| Compound | Symmetry | Case | Functional | Result |
|---|---|---|---|---|
| Ba2TiNbO6 | Fm-3m | - | DFT (r2SCAN) | magnetization M 0.00 Bohr magnetons per atom |
| orthorhombic NaTaO3 | Pnma | holes | HSE06 + spin-orbit coupling | thermoelectric power at 600 K and a carrier density of 1e+18 cm⁻³ 878 μV/K; thermoelectric power at 600 K and a carrier density of 1e+19 cm⁻³ 680 μV/K; thermoelectric power at 600 K and a carrier density of 1e+20 cm⁻³ 482 μV/K; thermoelectric power at 600 K and a carrier density of 1e+21 cm⁻³ 284 μV/K |
| LiO3 | Imm2 | (100) surface, 5.4 Å film | hybrid DFT (HSE06) | surface ionization potential (IP) 6.38 eV |
| CsCuMgTe3 | Cmcm | - | optB86b-vdW | magnetization M 0.00 Bohr magnetons per atom |